First-principles data

According to r2SCAN-L, RuTa in Cmmm has a conventional cell volume (8 atoms) of 127.5 Å³ and a volume per atom of 15.94 Å³. At the WC level, InAuGeS4 in I-4 shows a conventional cell volume of 328.0 Å³ and a number of atoms in the cell of 14. According to HSE, SrLa2ZrO6 in R3 has a conventional cell volume (hexagonal axes, Z = 3) of 480.4 Å³. At the r²SCAN level, Sr3O2 in P-1 shows a conventional cell volume of 1957 Å³ and a number of atoms in the cell of 80. According to HSE06+D3, Ti10SrBa9O30 in P4 has a conventional cell volume of 614.5 Å³ and a number of atoms in the cell of 50. At the EAM (force field) level, Ni3Co3Fe2 in P4mm shows a conventional cell volume (8 atoms) of 89.40 Å³ and a volume per atom of 11.18 Å³. At the GGA-PBEsol level, tetragonal tungsten monoboride shows a conventional cell volume (Z = 8) of 164.2 Å³. According to MS1, PuBi in Fm-3m has a conventional cell volume (Z = 4) of 252.3 Å³. At the r2SCAN+rVV10 level, ReAg2Cl7 in C2/c shows a conventional cell volume of 1031 Å³ and a number of atoms in the cell of 40. At the r²SCAN level, Ag3NiMg4 in P4/mmm shows a conventional cell volume of 135.5 Å³ and a number of atoms in the cell of 8. According to BLYP, BaRuPb2O6 in R-3 has a conventional cell volume (hexagonal axes) of 513.5 Å³, a number of formula units Z of 3 and a volume per atom of 17.12 Å³. At the HSE level, Al2BeSiP4 in Pc shows a conventional cell volume (Z = 2) of 296.0 Å³ and a volume per atom of 18.50 Å³. According to optB88-vdW, Au3PdZr2 in P4mm has a conventional cell volume (Z = 1) of 110.8 Å³. According to GGA-PBEsol, anti-Ruddlesden-Popper Ca4Sb2O in I4/mmm has a conventional cell volume of 347.2 Å³ and a number of formula units Z of 2. At the PET-OMAD-S (machine-learned potential) level, Sn3Pt2PdSc3 in P-62m shows a conventional cell volume (9 atoms) of 170.3 Å³. At the PET-MAD-S 1.6 (machine-learned potential) level, SrMg2SnGe in I4mm shows a conventional cell volume of 765.8 Å³ and a number of atoms in the cell of 30.